formula & symmetry & case & method & result \\
\hline
ordered GeTe$_{0.5}$Se$_{0.5}$ & R3m & at 600 K & r2SCAN+rVV10 & median v$_{g}$ of heat-carrying phonons along the κ$_{max}$ direction 1.3 km/s; median lifetime of the phonons responsible for heat conduction along the easiest heat-flow direction 4.0 ps \\
Sr$_{2}$Ga$_{2}$SiO$_{7}$ & P2$_{1}$ & - & r²SCAN & second-order elastic constant C$_{46}$ -0.2 GPa \\
Zr$_{3}$Ni$_{12}$Al & P4/mmm & - & r²SCAN & calculated band gap 0.00 eV \\
Ag$_{2}$SnF$_{7}$ & C2/c & - & r²SCAN & magnetic moment per atom 0.10 μB/atom \\